At the DFT (r2SCAN) level, CaLaRhPt in Amm2 shows a main component V$_{zz}$ of the EFG tensor at Rh of 6.34 ×10²¹ V/m² and a Rh quadrupolar asymmetry parameter η$_Q$ of 0.84. According to DFT (r2SCAN), BaPdAu in P$\bar{6}$m2 has a main component V$_{zz}$ of the EFG tensor at Ba of -5.67 ×10²¹ V/m², a Ba quadrupolar asymmetry parameter η$_Q$ of 0.00, a size of the Ba NMR quadrupolar coupling C$_Q$ of 32.4 MHz, a maximum barium nuclear quadrupole resonance (NQR) frequency of 16.2 MHz, a main component V$_{zz}$ of the EFG tensor at Pd of 7.96 ×10²¹ V/m² and a Pd quadrupolar asymmetry parameter η$_Q$ of 0.00. At the DFT (r2SCAN) level, YNi2 in Fd-3m shows a main component V$_{zz}$ of the EFG tensor at Y of 0.00 ×10²¹ V/m², a main component V$_{zz}$ of the EFG tensor at Ni of -3.40 ×10²¹ V/m², a Ni quadrupolar asymmetry parameter η$_Q$ of 0.00, a size of the Ni NMR quadrupolar coupling C$_Q$ of 13.3 MHz and a maximum nickel nuclear quadrupole resonance (NQR) frequency of 6.66 MHz. According to DFT (r2SCAN), barium monoferrite (BaFe2S4) in I4/m has a main component V$_{zz}$ of the EFG tensor at Ba of 7.66 ×10²¹ V/m², a Ba quadrupolar asymmetry parameter η$_Q$ of 0.00, a size of the Ba NMR quadrupolar coupling C$_Q$ of 43.7 MHz, a maximum barium nuclear quadrupole resonance (NQR) frequency of 21.8 MHz, a main component V$_{zz}$ of the EFG tensor at Fe of -2.46 ×10²¹ V/m² and a Fe quadrupolar asymmetry parameter η$_Q$ of 0.00.